At the r²SCAN+rVV10 with HSE06 band edges level, Pt(001) bonded to SrO-terminated SrTiO3(001) shows an n-type barrier height of 1.33 eV.

According to r²SCAN with HSE06 band edges, Sc2Pt in contact with β-Ga2O3(100) (remark: this method failed its lab check) has an n-type barrier height of 0.09 eV and a p-type barrier height of 4.09 eV.

According to r²SCAN+rVV10 with HSE06 band edges, TaS2/1L-GaSe (remark: this method failed a lab check: a barrier's change between two contacts, against spectra) has an n-type barrier height of 2.43 eV and a p-type barrier height of 0.560 eV.

According to DFT-r2SCAN, C substituting for Si at the type-B NiSi2(111)/Si(111) interface (1.95×10¹⁴ per cm²) (remark: another sort of site lies lower; a lone dopant may differ; an idealized interface; this method failed its lab check) has an n-type Schottky barrier height of 0.68 eV and a barrier height for hole injection from the contact of 0.10 eV.

According to r²SCAN with HSE06 band edges, MoN in contact with InGaAs2(001) (remark: this method failed a lab check: a barrier's change between two contacts on one III–V crystal; this method failed a lab check: a barrier's change between two nitrides or other such compounds on Si or Ge) has an n-type barrier height of 0.0167 eV and a p-type barrier height of 0.502 eV.

According to r²SCAN+rVV10 with HSE06 band edges, Fm-3m HoTe(100) on Ia-3d Y3Al5O12(100) (remark: this method failed a lab check: a barrier's change between two metals on one substrate; 4f levels left out) has an n-type barrier height of 1.33 eV and a p-type barrier height of 4.92 eV.

At the r²SCAN with HSE06 band edges level, Sc5Si3 in contact with Si(001), with C segregated at the interface (remark: this method failed its lab check) shows an n-type barrier height of 0.19 eV and a p-type barrier height of 0.93 eV.

At the r²SCAN+rVV10 with HSE06 band edges level, Ni(001) bonded to ZrSiO4(100) shows an n-type barrier height of 2.15 eV.

According to r²SCAN with HSE06 band edges, RuSb in contact with 4H-SiC(0001) (remark: this method failed its lab check) has an n-type barrier height of 1.04 eV and a p-type barrier height of 2.10 eV.

According to r²SCAN with HSE06 band edges, Ti in contact with Si(111) has an n-type barrier height of 0.274 eV and a p-type barrier height of 0.845 eV. When Ti on Si is measured, the Schottky barrier for electrons is 0.52 eV (n-type, unreacted Ti contact) and the Schottky barrier for holes is 0.61 eV (300 K, p-type, approximate).

According to r²SCAN with HSE06 band edges, ScNi2Ga in contact with AlGaN2(0001) (remark: this method failed its lab check) has an n-type barrier height of 1.57 eV and a p-type barrier height of 2.61 eV.

At the r²SCAN+rVV10 with HSE06 band edges level, Pm-3m RuAl(100) on Fm-3m K2PtCl6(100) (remark: this method failed a lab check: a barrier's change between two metals on one substrate) shows an n-type barrier height of 0.202 eV and a p-type barrier height of 2.72 eV.

At the r²SCAN+rVV10 with HSE06 band edges level, I4/mcm TiSb2(101) on Pnma CaSnO3(001), fit 2 (remark: this method failed a lab check: a barrier's change between two metals on one substrate) shows an n-type barrier height of 0.283 eV and a p-type barrier height of 3.92 eV.

According to r²SCAN+rVV10 with HSE06 band edges, the Re(0001)/BaS(100) interface, lattice match 2 (remark: this method failed a lab check: a barrier's change between two metals on one substrate) has an n-type barrier height of 0.120 eV and a p-type barrier height of 2.95 eV.

At the r²SCAN+rVV10 with HSE06 band edges level, Fm-3m TiN(100) on I4/mmm Ba2HfS4(001) (remark: this method failed a lab check: a barrier's change between two metals on one substrate) shows an n-type barrier height of -0.0846 eV and a p-type barrier height of 1.71 eV.

According to r²SCAN+rVV10 with HSE06 band edges, the PtSn(10-11)/monoclinic Ga2O3(100) interface (remark: this method failed a lab check: a barrier's change between two metals on one substrate) has an n-type barrier height of 0.535 eV and a p-type barrier height of 3.63 eV.